Calculated properties

r2SCAN predicts that CsAcF<sub>4</sub> (P4/mmm) (uniaxially strained by +1% along [001]) has a strain energy E<sub>s</sub> of 0.432 meV atom⁻¹ and a σ (uniaxial, tension positive) of 0.656 GPa.
PET-OMAD-S+D3(BJ) (machine-learned potential) gives RuO<sub>4</sub> (C2/c) ((100) plane strained biaxially by -2%) a strain energy E<sub>s</sub> of 0.910 meV atom⁻¹ and a mean in-plane stress σ<sub>∥</sub> (positive = tensile) of -0.491 GPa.
r²SCAN+D3(BJ) predicts that PdN<sub>2</sub>F<sub>14</sub> (I4/m) ((001) plane strained biaxially by +1.5%) has a strain energy E<sub>s</sub> of -0.009 meV atom⁻¹ and a mean in-plane stress σ<sub>∥</sub> (positive = tensile) of 0.319 GPa.
SevenNet-0 (machine-learned potential) gives SrAg<sub>2</sub>Ga (R-3m) ([1-100] axis strained by +1.6%, remaining dimensions unchanged) a strain energy E<sub>s</sub> of 1.590 meV atom⁻¹ and a σ (uniaxial, tension positive) of 1.246 GPa.
Stillinger-Weber (force field) predicts that CdHg<sub>2</sub>ZnTe<sub>4</sub> (I-4) ((001) plane strained biaxially by +1.6%) has a strain energy E<sub>s</sub> of 2.899 meV atom⁻¹ and a mean in-plane stress σ<sub>∥</sub> (positive = tensile) of 0.892 GPa.
r²SCAN+D3(BJ) gives ZrSe<sub>3</sub> (P2<sub>1</sub>/m) ([001] axis strained by +1.6%, remaining dimensions unchanged) a strain energy E<sub>s</sub> of 0.770 meV atom⁻¹ and a σ (uniaxial, tension positive) of 0.687 GPa.
PBEsol predicts that SrZnO2 (R-3m) (+1.2% biaxial strain in the (0001) plane) has a strain energy E<sub>s</sub> of 1.074 meV atom⁻¹ and a mean in-plane stress σ<sub>∥</sub> (positive = tensile) of 1.072 GPa.
PBEsol predicts that Ge-III ((001) plane strained biaxially by +1%) has a strain energy E<sub>s</sub> of 1.904 meV atom⁻¹ and a mean in-plane stress σ<sub>∥</sub> (positive = tensile) of 1.485 GPa.
MS1 predicts that Li2TaBiO6 (R3) (+1.5% biaxial strain in the (0001) plane, other dimensions held) has a strain energy E<sub>s</sub> of 3.366 meV atom⁻¹ and a mean in-plane stress σ<sub>∥</sub> (positive = tensile) of 3.842 GPa.
PBEsol gives ZrCuSn (P6<sub>3</sub>mc) ((0001) plane strained biaxially by +1.5%) a strain energy E<sub>s</sub> of 5.687 meV atom⁻¹ and a mean in-plane stress σ<sub>∥</sub> (positive = tensile) of 3.409 GPa.
MACE-MPA-0 (machine-learned potential) predicts that Sb<sub>4</sub>Te<sub>3</sub> (R-3m) (uniaxially strained by -1.5% along [11-20]) has a strain energy E<sub>s</sub> of 0.852 meV atom⁻¹ and a σ (uniaxial, tension positive) of -0.545 GPa.
SevenNet-l3i5 (machine-learned potential) predicts that FeCu12In3 (P4/mmm) (+3% uniaxial strain along [100]) has a strain energy E<sub>s</sub> of 2.236 meV atom⁻¹ and a σ (uniaxial, tension positive) of 1.821 GPa.
HSE06 gives Ca<sub>2</sub>Cu<sub>2</sub>AsSb (P-6m2) (+2.4% biaxial strain parallel to (10-10), zero out-of-plane strain) a strain energy E<sub>s</sub> of 10.25 meV atom⁻¹ and a mean in-plane stress σ<sub>∥</sub> (positive = tensile) of 2.949 GPa.
WC gives SiSe<sub>2</sub> (I-42d) (+3.6% biaxial strain parallel to (001), zero out-of-plane strain) a strain energy E<sub>s</sub> of 6.824 meV atom⁻¹ and a mean in-plane stress σ<sub>∥</sub> (positive = tensile) of 1.266 GPa.
LDA gives BaSr<sub>2</sub>CaSe<sub>4</sub> (Cmmm) ((010) plane strained biaxially by -0.75%) a strain energy E<sub>s</sub> of 1.540 meV atom⁻¹ and a mean in-plane stress σ<sub>∥</sub> (positive = tensile) of -0.997 GPa.
MACE-MPA-0 (machine-learned potential) gives Sc<sub>6</sub>WO<sub>12</sub> (R-3) ([1-100] axis strained by +2%, remaining dimensions unchanged) a strain energy E<sub>s</sub> of 3.618 meV atom⁻¹ and a σ (uniaxial, tension positive) of 4.854 GPa.
r²SCAN+rVV10 gives ZrAuGa (F-43m) ([001] axis strained by +1.5%, remaining dimensions unchanged) a strain energy E<sub>s</sub> of 2.489 meV atom⁻¹ and a σ (uniaxial, tension positive) of 2.621 GPa.
MACE-MPA-0 (machine-learned potential) gives Cs<sub>3</sub>TaS<sub>2</sub>Se<sub>2</sub> (Fmm2) ((001) plane strained biaxially by -2%) a strain energy E<sub>s</sub> of 3.480 meV atom⁻¹ and a mean in-plane stress σ<sub>∥</sub> (positive = tensile) of -0.724 GPa.
PET-OMat-S (machine-learned potential) predicts that Th<sub>2</sub>N<sub>2</sub>Se (P-3m1) ([1-100] axis strained by +2%, remaining dimensions unchanged) has a strain energy E<sub>s</sub> of 4.810 meV atom⁻¹ and a σ (uniaxial, tension positive) of 3.723 GPa.
rigid-ion Morse (force field) predicts that Mg3Zn2O5 (R-3m) (-1.6% biaxial strain in the (0001) plane) has a strain energy E<sub>s</sub> of 5.676 meV atom⁻¹ and a mean in-plane stress σ<sub>∥</sub> (positive = tensile) of -6.255 GPa.
r²SCAN+D3(BJ) predicts that C<sub>6</sub>H<sub>6</sub>IP (P2<sub>1</sub>/m) (uniaxially strained by -1.6% along [010]) has a strain energy E<sub>s</sub> of 0.170 meV atom⁻¹ and a σ (uniaxial, tension positive) of -0.262 GPa.
MACE-MPA-0 (machine-learned potential) gives Li2CdSnBr6 (R3) (+0.75% biaxial strain in the (10-10) plane) a strain energy E<sub>s</sub> of 0.358 meV atom⁻¹ and a mean in-plane stress σ<sub>∥</sub> (positive = tensile) of 0.268 GPa.
r²SCAN+rVV10 predicts that HfPd<sub>2</sub>Se<sub>6</sub> (C2/m) ((010) plane strained biaxially by +1%) has a strain energy E<sub>s</sub> of 0.978 meV atom⁻¹ and a mean in-plane stress σ<sub>∥</sub> (positive = tensile) of 0.679 GPa.
Stillinger-Weber (force field) gives zinc-blende HgSe (F-43m) ((110) plane strained biaxially by +2%) a strain energy E<sub>s</sub> of 5.588 meV atom⁻¹ and a mean in-plane stress σ<sub>∥</sub> (positive = tensile) of 1.575 GPa.
PBEsol predicts that Te (P3<sub>1</sub>21) (+5.4% [11-20]/[1-100] shear strain) has a strain energy E<sub>s</sub> of 5.922 meV atom⁻¹ and a shearing stress of 1.090 GPa.
r²SCAN+D4 gives MgHgZn<sub>2</sub>S<sub>4</sub> (R3m) (+2.4% biaxial strain parallel to (0001), zero out-of-plane strain) a strain energy E<sub>s</sub> of 11.37 meV atom⁻¹ and a mean in-plane stress σ<sub>∥</sub> (positive = tensile) of 3.343 GPa.
MACE-MPA-0 (machine-learned potential) gives TaTiCo<sub>3</sub>Cu (R3m) (uniaxially strained by +0.8% along [0001]) a strain energy E<sub>s</sub> of 0.575 meV atom⁻¹ and a σ (uniaxial, tension positive) of 1.802 GPa.
PBEsol predicts that Pb<sub>2</sub>ZrTiO<sub>6</sub> (Cm) ((010) plane strained biaxially by -4.5%) has a strain energy E<sub>s</sub> of 43.20 meV atom⁻¹ and a mean in-plane stress σ<sub>∥</sub> (positive = tensile) of -12.10 GPa.
PET-OMAD-S (machine-learned potential) predicts that TiRuAl (Amm2) (uniaxially strained by +1.5% along [001]) has a strain energy E<sub>s</sub> of 1.987 meV atom⁻¹ and a σ (uniaxial, tension positive) of 2.858 GPa.
r²SCAN+D3(BJ) gives Cu<sub>2</sub>ZnSiSSe<sub>3</sub> (Cm) ((001) plane strained biaxially by -0.8%) a strain energy E<sub>s</sub> of 0.753 meV atom⁻¹ and a mean in-plane stress σ<sub>∥</sub> (positive = tensile) of -0.757 GPa.
r2SCAN predicts that ordered Sn<sub>0.5</sub>Ge<sub>0.5</sub>Se (R-3m) (uniaxially strained by +1% along [11-20]) has a strain energy E<sub>s</sub> of 0.530 meV atom⁻¹ and a σ (uniaxial, tension positive) of 0.746 GPa.
vdW-DF3-opt2 predicts that BaCaMgTe<sub>3</sub> (Cmcm) ((100) plane strained biaxially by -3%) has a strain energy E<sub>s</sub> of 9.849 meV atom⁻¹ and a mean in-plane stress σ<sub>∥</sub> (positive = tensile) of -1.588 GPa.